DFT results

| compound | symmetry | functional | result |
|---|---|---|---|
| ScAu4Al | F-43m | PBEsol | unit cell volume (Z = 4) 443.8 Å³; volume per atom 18.49 Å³ |
| ordered Hf0.75Zr0.25 | Pm-3m | rev-vdW-DF2 | unit cell volume 89.94 Å³; number of atoms in the cell 4 |
| half-Heusler HfPtGe | - | r2SCAN | cell volume (Z = 4) 231.1 Å³ |
| stannite CZGeSe | I-42m | PBEsol | unit-cell volume 342.3 Å³; number of atoms in the cell 16 |
| strontium boride | Pm-3m | LAK | unit cell volume (7 atoms) 74.34 Å³ |
| TaFeTe2 | P3m1 | rVV10 | cell volume 99.60 Å³; number of formula units Z 1; volume per atom 24.90 Å³ |
| rock-salt thorium nitride | Fm-3m | RPBE | volume of the unit cell 140.4 Å³; number of formula units Z 4; volume per atom 17.55 Å³ |
| Rb2BeSiO4 | F-43m | r2SCAN | volume of the conventional unit cell (Z = 4) 430.4 Å³ |
| Ag2AsCl5 | P-1 | r2SCAN | cell volume V (Z = 2) 418.9 Å³ |
| CaAs2O6 | P6_3/mcm | r2SCAN | unit cell volume (Z = 4) 414.7 Å³ |
| Co5Ni3SiGe3 | P3m1 | MACE-MPA-0 (machine-learned potential) | cell volume V (12 atoms) 138.0 Å³ |
| Sr2Pt4Ga3Al | P-4m2 | r2SCAN | volume of the unit cell 195.6 Å³; number of formula units Z 1 |